Simulation summary

cubic Pd3Sn7 [No. 229] by DFT-r2SCAN → unit cell volume 908.0 Å³, number of atoms in the cell 40
monoclinic Zr2As3PS12 [No. 6] by PET-MAD-S 1.6 (machine-learned potential) → unit cell volume (Z = 1) 481.9 Å³, volume per atom 26.77 Å³
orthorhombic ordered PbZr0.5Ti0.5O3 [No. 38] by PW91 → unit cell volume (20 atoms) 284.2 Å³
Ca4CuAg3Te4F4 [I-42m] by DFT-PBEsol → unit cell volume 629.4 Å³, number of atoms in the cell 32
chalcopyrite MgSiN2 by DFT (LDA) → unit cell volume 167.1 Å³, number of formula units Z 4
tetragonal BaNi8P4 [No. 87] by DFT-r2SCAN → unit cell volume (26 atoms) 350.2 Å³
monoclinic GeC [No. 8] by GFN1-xTB (tight binding) → unit cell volume 203.4 Å³, number of formula units Z 8
D022 Pd3In by DFT-r2SCAN → unit cell volume (8 atoms) 127.9 Å³, volume per atom 15.98 Å³
monoclinic RbB2F7 [No. 8] by DFT-r2SCAN → unit cell volume (Z = 2) 320.0 Å³
hexagonal CuO [No. 186] by PBE+D3(BJ) → unit cell volume (Z = 2) 45.57 Å³
cubic BaSrHfTiO6 [No. 216] by CHGNet 0.3.0 (machine-learned potential) → unit cell volume 543.9 Å³, number of formula units Z 4
Hg2STe [P4/mmm] by DFT-r2SCAN → unit cell volume 99.43 Å³, number of formula units Z 1
cubic LiLuPtGe [No. 216] by DFT-HSE06 → unit cell volume 264.6 Å³, number of atoms in the cell 16, volume per atom 16.54 Å³
orthorhombic K2PdSe2 [No. 36] by DFT-r2SCAN → unit cell volume (Z = 4) 559.2 Å³
Mg14CdSb [P-6m2] by MACE-MPA-0 (machine-learned potential) → unit cell volume (16 atoms) 363.4 Å³
hexagonal K4BaS3 [No. 194] by r2SCAN+rVV10 → unit cell volume (16 atoms) 518.7 Å³
rhombohedral LaScSe2 [No. 166] by DFT-PBEsol → unit cell volume (hexagonal axes) 278.2 Å³, number of formula units Z 3
monoclinic Ga2Se3S2 [No. 8] by DFT-PBEsol → unit cell volume 315.7 Å³, number of atoms in the cell 14
tetragonal Y5AgZn2 [No. 140] by DFT-r2SCAN → unit cell volume (32 atoms) 833.0 Å³
tetragonal TaRe2 [No. 139] by DFT-PBEsol → unit cell volume 93.27 Å³, number of atoms in the cell 6
tetragonal Mg4Ag3 [No. 139] by DFT-r2SCAN → unit cell volume (Z = 2) 260.5 Å³
normal spinel MgAl2O4 by rigid-ion Morse (force field) → unit cell volume (Z = 8) 525.9 Å³
YPd4Ag [F-43m] by DFT-HSE06 → unit cell volume 421.6 Å³, number of atoms in the cell 24
Ru2CuAl3 [P4/mmm] by DFT-r2SCAN → unit cell volume 79.17 Å³, number of atoms in the cell 6
Bi6MgZr6F44 [F-43m] by PBE0 → unit cell volume 4289 Å³, number of formula units Z 4
hexagonal SrAuSb [No. 194] by DFT-PBEsol → unit cell volume 163.7 Å³, number of formula units Z 2, volume per atom 27.29 Å³
hexagonal ZrGa2 [No. 191] by AM05 → unit cell volume (3 atoms) 51.69 Å³, volume per atom 17.23 Å³
cubic perovskite CsCdBr3 by PET-OMAD-S (machine-learned potential) → unit cell volume 164.9 Å³, number of atoms in the cell 5, volume per atom 32.98 Å³
trigonal CsNO3 [No. 144] by optB86b-vdW → unit cell volume (45 atoms) 776.7 Å³
Cs2TeO4 [I4/mmm] by PET-OMat-S (machine-learned potential) → unit cell volume 269.5 Å³, number of atoms in the cell 14
tetragonal In2Se2S [No. 109] by DFT-r2SCAN → unit cell volume 681.0 Å³, number of atoms in the cell 20
trigonal CuNi2InSb [No. 156] by DFT (LDA) → unit cell volume 75.68 Å³, number of atoms in the cell 5, volume per atom 15.14 Å³